Q: What does r2SCAN+U and HSE06 give for tetragonal GeVO4 (I4_1md)?
A: The highest longitudinal piezoelectric constant e is 1.50 C/m², the maximum longitudinal piezoelectric strain coefficient is 4.3 pC/N, the largest shear piezoelectric modulus d is 5.3 pC/N, the abs(d_h) is 0.7 pC/N, the longitudinal piezoelectric g constant maximised over direction is 19.4 mV m/N and the square of the maximum thickness-mode electromechanical coupling factor is 2.0 %.

Task: estimate the r2SCAN meta-GGA result for trigonal Sn7CuZr10 (P-31m).
Answer: volume per atom 21.7 Å³/atom

Task: estimate the r2SCAN meta-GGA result for tetragonal Al2Cu4MnSc (P4/mmm).
Answer: ε_2^inter(0.5 eV) 35, ε_2^inter(0.75 eV) 28, ε_2^inter(1 eV) 27, ε_2^inter(1.25 eV) 34, ε_2^inter(1.5 eV) 29 and ε_2^inter(2 eV) 12

Q: What does r2SCAN+U give for rhombohedral CaMnB2O6 (R-3)?
A: The bulk-to-shear modulus ratio is 1.95, the longitudinal sound velocity is 8.09 km/s, the transverse wave speed c_T is 4.46 km/s, the average elastic wave velocity v_m is 4.97 km/s, the Debye temperature (Θ_D) is 686 K and the amorphous limit of the lattice thermal conductivity is 2.0 W m⁻¹ K⁻¹.